Calculated properties

formula & symmetry & system & method & remark & result \\
\hline
MgGaAlTe2Se2 & P1 & p-type carriers & r2SCAN with spin–orbit coupling & - & thermoelectric power (TEP) at 300 K with doping of 1e+18 per cubic centimetre 613 μV/K; thermoelectric power (TEP) at 300 K with doping of 1e+19 per cubic centimetre 416 μV/K; thermoelectric power (TEP) at 300 K with doping of 1e+20 per cubic centimetre 225 μV/K; thermoelectric power (TEP) at 300 K with doping of 1e+21 per cubic centimetre 79 μV/K \\
BiScO4 & P2/c & conduction electrons & HSE06 with spin–orbit coupling & - & thermoelectric power (TEP) at 300 K with doping of 1e+18 per cubic centimetre -389 μV/K; thermoelectric power (TEP) at 300 K with doping of 1e+19 per cubic centimetre -200 μV/K; thermoelectric power (TEP) at 300 K with doping of 1e+20 per cubic centimetre -67 μV/K; thermoelectric power (TEP) at 300 K with doping of 1e+21 per cubic centimetre -33 μV/K \\
CdSc2S4 thiospinel & - & conduction electrons & HSE06 with spin–orbit coupling & - & thermoelectric power (TEP) at 300 K with doping of 1e+18 per cubic centimetre -341 μV/K; thermoelectric power (TEP) at 300 K with doping of 1e+19 per cubic centimetre -159 μV/K; thermoelectric power (TEP) at 300 K with doping of 1e+20 per cubic centimetre -46 μV/K \\
Ge7Si25 & P1 & electrons & r2SCAN with spin–orbit coupling & The undoped crystal's own electrons and holes change the coefficient by 10 μV/K or more up to 10¹⁹ per cm³ at 900 K, and the second set's often at heavier doping and lower temperature too. Those values hang on the gap, and on giving electrons and holes the same relaxation time. r2SCAN usually makes a gap too narrow. HSE06 gives these bands a gap of 1.04 eV & thermoelectric power (TEP) at 300 K with doping of 1e+18 per cubic centimetre -501 μV/K; thermoelectric power (TEP) at 300 K with doping of 1e+19 per cubic centimetre -306 μV/K; thermoelectric power (TEP) at 300 K with doping of 1e+20 per cubic centimetre -133 μV/K; thermoelectric power (TEP) at 300 K with doping of 1e+21 per cubic centimetre -36 μV/K \\
Rh2TeO6 & P42/mnm & electrons & r2SCAN with spin–orbit coupling & The undoped crystal's own electrons and holes change the coefficient by 10 μV/K or more up to 10²⁰ per cm³ at 300 K, up to 10²⁰ at 600 K and up to 10²¹ at 900 K, and the second set's often at heavier doping and lower temperature too. Those values hang on the gap, and on giving electrons and holes the same relaxation time. r2SCAN usually makes a gap too narrow. HSE06 gives these bands a gap of 1.50 eV & thermoelectric power (TEP) at 300 K with doping of 1e+18 per cubic centimetre -194 μV/K; thermoelectric power (TEP) at 300 K with doping of 1e+19 per cubic centimetre -214 μV/K; thermoelectric power (TEP) at 300 K with doping of 1e+20 per cubic centimetre -208 μV/K; thermoelectric power (TEP) at 300 K with doping of 1e+21 per cubic centimetre -67 μV/K \\
BaAu2Se2 & I41/amd & conduction electrons & HSE06 with spin–orbit coupling & - & thermoelectric power (TEP) at 300 K with doping of 1e+18 per cubic centimetre -452 μV/K; thermoelectric power (TEP) at 300 K with doping of 1e+19 per cubic centimetre -257 μV/K; thermoelectric power (TEP) at 300 K with doping of 1e+20 per cubic centimetre -93 μV/K; thermoelectric power (TEP) at 300 K with doping of 1e+21 per cubic centimetre -25 μV/K \\
RhPSe & P213 & p-type carriers & HSE06 with spin–orbit coupling & - & thermoelectric power (TEP) at 300 K with doping of 1e+18 per cubic centimetre 556 μV/K; thermoelectric power (TEP) at 300 K with doping of 1e+19 per cubic centimetre 360 μV/K; thermoelectric power (TEP) at 300 K with doping of 1e+20 per cubic centimetre 183 μV/K; thermoelectric power (TEP) at 300 K with doping of 1e+21 per cubic centimetre 50 μV/K \\
ordered Mg0.25Cd0.25Zn0.5Se & I-42m & p-type carriers & HSE06 with spin–orbit coupling & - & thermoelectric power (TEP) at 300 K with doping of 1e+18 per cubic centimetre 513 μV/K; thermoelectric power (TEP) at 300 K with doping of 1e+19 per cubic centimetre 321 μV/K; thermoelectric power (TEP) at 300 K with doping of 1e+20 per cubic centimetre 152 μV/K; thermoelectric power (TEP) at 300 K with doping of 1e+21 per cubic centimetre 50 μV/K \\
ZnHfN2 & P3m1 & conduction electrons & r2SCAN with spin–orbit coupling & - & thermoelectric power (TEP) at 300 K with doping of 1e+18 per cubic centimetre -732 μV/K; thermoelectric power (TEP) at 300 K with doping of 1e+19 per cubic centimetre -534 μV/K; thermoelectric power (TEP) at 300 K with doping of 1e+20 per cubic centimetre -337 μV/K; thermoelectric power (TEP) at 300 K with doping of 1e+21 per cubic centimetre -147 μV/K \\
CaBiO3 & R3 & p-type carriers & HSE06 with spin–orbit coupling & - & thermoelectric power (TEP) at 300 K with doping of 1e+18 per cubic centimetre 678 μV/K; thermoelectric power (TEP) at 300 K with doping of 1e+19 per cubic centimetre 479 μV/K; thermoelectric power (TEP) at 300 K with doping of 1e+20 per cubic centimetre 283 μV/K; thermoelectric power (TEP) at 300 K with doping of 1e+21 per cubic centimetre 103 μV/K \\
CaPd3Ti4O12 & Im-3 & conduction electrons & HSE06 with spin–orbit coupling & - & thermoelectric power (TEP) at 300 K with doping of 1e+18 per cubic centimetre -657 μV/K; thermoelectric power (TEP) at 300 K with doping of 1e+19 per cubic centimetre -462 μV/K; thermoelectric power (TEP) at 300 K with doping of 1e+20 per cubic centimetre -282 μV/K; thermoelectric power (TEP) at 300 K with doping of 1e+21 per cubic centimetre -137 μV/K \\
Zr3SnO8 & I-42m & electrons & HSE06 with spin–orbit coupling & - & thermoelectric power (TEP) at 300 K with doping of 1e+18 per cubic centimetre -500 μV/K; thermoelectric power (TEP) at 300 K with doping of 1e+19 per cubic centimetre -306 μV/K; thermoelectric power (TEP) at 300 K with doping of 1e+20 per cubic centimetre -145 μV/K; thermoelectric power (TEP) at 300 K with doping of 1e+21 per cubic centimetre -96 μV/K \\
CaSc2TiO6 & R3 & electrons & HSE06 with spin–orbit coupling & The electrons are so heavy that they may hop rather than move in bands, which the calculation assumes & thermoelectric power (TEP) at 300 K with doping of 1e+18 per cubic centimetre -845 μV/K; thermoelectric power (TEP) at 300 K with doping of 1e+19 per cubic centimetre -647 μV/K; thermoelectric power (TEP) at 300 K with doping of 1e+20 per cubic centimetre -448 μV/K; thermoelectric power (TEP) at 300 K with doping of 1e+21 per cubic centimetre -252 μV/K \\
BeGeN2 & Pna21 & electrons & HSE06 with spin–orbit coupling & - & thermoelectric power (TEP) at 300 K with doping of 1e+18 per cubic centimetre -364 μV/K; thermoelectric power (TEP) at 300 K with doping of 1e+19 per cubic centimetre -178 μV/K; thermoelectric power (TEP) at 300 K with doping of 1e+20 per cubic centimetre -52 μV/K \\
Ba3In2O5Cl2 & I4/mmm & p-type carriers & r2SCAN with spin–orbit coupling & - & thermoelectric power (TEP) at 300 K with doping of 1e+18 per cubic centimetre 562 μV/K; thermoelectric power (TEP) at 300 K with doping of 1e+19 per cubic centimetre 364 μV/K; thermoelectric power (TEP) at 300 K with doping of 1e+20 per cubic centimetre 167 μV/K; thermoelectric power (TEP) at 300 K with doping of 1e+21 per cubic centimetre 25 μV/K \\
SrCaGaGeN & P21/m & p-type carriers & r2SCAN with spin–orbit coupling & The undoped crystal's own electrons and holes change the coefficient by 10 μV/K or more up to 10¹⁸ per cm³ at 300 K, up to 10¹⁹ at 600 K and up to 10²⁰ at 900 K, and the second set's often at heavier doping and lower temperature too. Those values hang on the gap, and on giving electrons and holes the same relaxation time. r2SCAN usually makes a gap too narrow. HSE06 gives these bands a gap of 0.49 eV & thermoelectric power (TEP) at 300 K with doping of 1e+18 per cubic centimetre 325 μV/K; thermoelectric power (TEP) at 300 K with doping of 1e+19 per cubic centimetre 215 μV/K; thermoelectric power (TEP) at 300 K with doping of 1e+20 per cubic centimetre 78 μV/K \\
LiC5H3O2N4·2H2O & P1 & holes & r2SCAN with spin–orbit coupling & The holes are so heavy that they may hop rather than move in bands, which the calculation assumes & thermoelectric power (TEP) at 300 K with doping of 1e+18 per cubic centimetre 733 μV/K; thermoelectric power (TEP) at 300 K with doping of 1e+19 per cubic centimetre 535 μV/K; thermoelectric power (TEP) at 300 K with doping of 1e+20 per cubic centimetre 338 μV/K; thermoelectric power (TEP) at 300 K with doping of 1e+21 per cubic centimetre 150 μV/K \\
CaIn2O4 & Fd-3m & p-type carriers & HSE06 with spin–orbit coupling & - & thermoelectric power (TEP) at 300 K with doping of 1e+18 per cubic centimetre 802 μV/K; thermoelectric power (TEP) at 300 K with doping of 1e+19 per cubic centimetre 604 μV/K; thermoelectric power (TEP) at 300 K with doping of 1e+20 per cubic centimetre 408 μV/K; thermoelectric power (TEP) at 300 K with doping of 1e+21 per cubic centimetre 221 μV/K \\
Ba2Ca2BiAsO & I4mm & p-type carriers & r2SCAN with spin–orbit coupling & The undoped crystal's own electrons and holes change the coefficient by 10 μV/K or more up to 10¹⁹ per cm³ at 600 K and up to 10¹⁹ at 900 K, and the second set's often at heavier doping and lower temperature too. Those values hang on the gap, and on giving electrons and holes the same relaxation time. r2SCAN usually makes a gap too narrow. HSE06 gives these bands a gap of 0.39 eV & thermoelectric power (TEP) at 300 K with doping of 1e+18 per cubic centimetre 358 μV/K; thermoelectric power (TEP) at 300 K with doping of 1e+19 per cubic centimetre 181 μV/K; thermoelectric power (TEP) at 300 K with doping of 1e+20 per cubic centimetre 55 μV/K \\
Ca2AuN & Cmcm & conduction electrons & HSE06 with spin–orbit coupling & - & thermoelectric power (TEP) at 300 K with doping of 1e+21 per cubic centimetre -23 μV/K \\
BaZnOS & Cmcm & p-type carriers & r2SCAN with spin–orbit coupling & - & thermoelectric power (TEP) at 300 K with doping of 1e+18 per cubic centimetre 497 μV/K; thermoelectric power (TEP) at 300 K with doping of 1e+19 per cubic centimetre 301 μV/K; thermoelectric power (TEP) at 300 K with doping of 1e+20 per cubic centimetre 128 μV/K; thermoelectric power (TEP) at 300 K with doping of 1e+21 per cubic centimetre 36 μV/K \\
BaSO4 & Pnma & p-type carriers & r2SCAN with spin–orbit coupling & The holes are so heavy that they may hop rather than move in bands, which the calculation assumes & thermoelectric power (TEP) at 300 K with doping of 1e+18 per cubic centimetre 773 μV/K; thermoelectric power (TEP) at 300 K with doping of 1e+19 per cubic centimetre 575 μV/K; thermoelectric power (TEP) at 300 K with doping of 1e+20 per cubic centimetre 378 μV/K; thermoelectric power (TEP) at 300 K with doping of 1e+21 per cubic centimetre 189 μV/K \\
β-tridymite SiO2 & - & p-type carriers & r2SCAN with spin–orbit coupling & - & thermoelectric power (TEP) at 300 K with doping of 1e+18 per cubic centimetre 762 μV/K; thermoelectric power (TEP) at 300 K with doping of 1e+19 per cubic centimetre 564 μV/K; thermoelectric power (TEP) at 300 K with doping of 1e+20 per cubic centimetre 366 μV/K; thermoelectric power (TEP) at 300 K with doping of 1e+21 per cubic centimetre 170 μV/K \\
LaAuSb & P63/mmc & p-type carriers & r2SCAN with spin–orbit coupling & The undoped crystal's own electrons and holes change the coefficient by 10 μV/K or more up to 10²⁰ per cm³ at 300 K, up to 10²⁰ at 600 K and up to 10²⁰ at 900 K, and the second set's often at heavier doping and lower temperature too. Those values, of which some even have their sign reversed, hang on the overlap, and on giving electrons and holes the same relaxation time. r2SCAN can close a real gap & thermoelectric power (TEP) at 300 K with doping of 1e+21 per cubic centimetre 15 μV/K \\